First-principles data

formula & space group & theory & result \\
\hline
Heusler LuCu2In & Fm-3m & SevenNet-0 (machine-learned potential) & volume of the conventional unit cell 281.9 Å³; number of formula units Z 4; volume per atom 17.62 Å³ \\
orthorhombic BeZn$_{4}$SeTe$_{4}$ & Imm2, #44 & r2SCAN meta-GGA & volume of the conventional unit cell (20 atoms) 522.0 Å³; volume per atom 26.10 Å³ \\
rhombohedral Zn$_{5}$S$_{4}$Se & R3m, #160 & PBEsol+D3(BJ) & volume of the conventional unit cell (hexagonal axes) 593.3 Å³; number of atoms in the cell 30 \\
rhombohedral RbVF$_{3}$ & R$\bar{3}$m, #166 & r2SCAN+U & volume of the conventional unit cell (hexagonal axes) 708.8 Å³; number of atoms in the cell 45 \\
CdZn2S3 & Imm2 & Stillinger-Weber (force field) & volume of the conventional unit cell 256.0 Å³; number of atoms in the cell 12 \\
trigonal SrUVO$_{6}$ & P312, #149 & r2SCAN+U & volume of the conventional unit cell 132.5 Å³; number of atoms in the cell 9 \\
Ba16Mn7TiO32 & C2/m & r2SCAN+U & volume of the conventional unit cell 1649 Å³; number of atoms in the cell 112 \\
MgCdZn2Te4 & R3m & PET-OMat-S (machine-learned potential) & volume of the conventional unit cell (hexagonal axes) 779.2 Å³; number of formula units Z 3; volume per atom 32.47 Å³ \\
orthorhombic Ni$_{2}$GeSi & Pmc2$_{1}$, #26 & r2SCAN meta-GGA & volume of the conventional unit cell 100.8 Å³; number of atoms in the cell 8; volume per atom 12.60 Å³ \\
tetragonal PdRh$_{3}$Ni$_{4}$As$_{2}$P$_{2}$ & I4mm, #107 & PET-OMat-S (machine-learned potential) & volume of the conventional unit cell 310.2 Å³; number of atoms in the cell 24 \\
tetragonal Ca$_{2}$SeH$_{2}$ & I4/mmm, #139 & SCAN & volume of the conventional unit cell (10 atoms) 167.4 Å³; volume per atom 16.74 Å³ \\
Li7Pt2 & P-31m & HSE06 hybrid DFT & volume of the conventional unit cell (Z = 1) 139.7 Å³; volume per atom 15.52 Å³ \\
tetragonal Y$_{2}$CoGa$_{4}$Ge$_{2}$ & I4/mmm, #139 & r2SCAN meta-GGA & volume of the conventional unit cell 331.7 Å³; number of atoms in the cell 18; volume per atom 18.43 Å³ \\
wurtzite MnO & - & r2SCAN meta-GGA & volume of the conventional unit cell 51.40 Å³; number of formula units Z 2 \\
orthorhombic NbWGeSi$_{3}$ & Amm2, #38 & MACE-MPA-0 (machine-learned potential) & volume of the conventional unit cell (Z = 2) 171.7 Å³ \\
langasite-type La$_{3}$Ga$_{5}$ZrO$_{14}$ & - & r2SCAN+rVV10 & volume of the conventional unit cell 305.4 Å³; number of atoms in the cell 23; volume per atom 13.28 Å³ \\
trigonal Cd$_{3}$Hg$_{3}$S$_{2}$Se$_{4}$ & P$\bar{3}$m1, #164 & PET-OMat-S (machine-learned potential) & volume of the conventional unit cell (Z = 1) 277.8 Å³ \\
trigonal In$_{2}$GaSe$_{2}$S & P3m1, #156 & r2SCAN+D3(BJ) & volume of the conventional unit cell (Z = 2) 320.7 Å³; volume per atom 26.73 Å³ \\
Sc2Ti2C3 & C2/m & r2SCAN meta-GGA & volume of the conventional unit cell 187.3 Å³; number of atoms in the cell 14 \\
Ba3RhTaO7 & I4mm & MACE-MPA-0 (machine-learned potential) & volume of the conventional unit cell 373.8 Å³; number of formula units Z 2 \\
Ni2AsTe2 & P63mc & r2SCAN meta-GGA & volume of the conventional unit cell (40 atoms) 815.2 Å³ \\
ScCu2Al3 & P6/mmm & PET-OMat-S (machine-learned potential) & volume of the conventional unit cell 95.60 Å³; number of atoms in the cell 6; volume per atom 15.93 Å³ \\
CsRbPb2Cl6 & P4/mmm & PET-OMat-S+D3(BJ) (machine-learned potential) & volume of the conventional unit cell 361.4 Å³; number of formula units Z 1 \\
hexagonal Sc$_{2}$TeSe & P6$_{3}$/mmc, #194 & GGA-PBEsol & volume of the conventional unit cell (8 atoms) 173.6 Å³; volume per atom 21.69 Å³ \\